Simulation summary

compound	symmetry	case	method	surface formation energy [J/m^2]
monoclinic In3Al2P5	C2/m, monoclinic	(1 0 0) surface, t_film = 16.2 Å	r2SCAN	0.77
Ti4ON4	I4/m	(100) surface	r2SCAN+rVV10	1.70
Y5Ir3	P63/mcm	(10-12) surface, ending in Ir over Y	r2SCAN	1.01
cubic TaRu3C	Pm-3m, cubic	(1 1 0) surface	r2SCAN	2.17
orthorhombic Ti13Pb3	Pmm2, orthorhombic	(0 0 1) surface	r2SCAN	1.24
cubic Fe13Ge3	Pm-3m, cubic	(1 1 0) surface	r2SCAN	1.95
tetragonal Al2SbP	I-42d, tetragonal	(2 1 1) surface	r2SCAN	0.88
C14 Laves phase ZrTc2	-	(20-21) surface	PBEsol	2.83
monoclinic Ca5SnTe6	C2/m, monoclinic	(1 0 -1) surface, outermost layer Ca5SnTe6, subsurface Ca5SnTe6	r2SCAN+rVV10	0.44
orthorhombic Hf2Co2Zn	Immm, orthorhombic	(1 0 0) surface, t_film = 8.0 Å	PET-OMat-S (machine-learned potential)	1.84
CuHg2AlTe4	Pmn21	(010) surface	r2SCAN+rVV10	0.27
orthorhombic ZrFeCo	Imma, orthorhombic	(1 1 0) surface	r2SCAN	2.39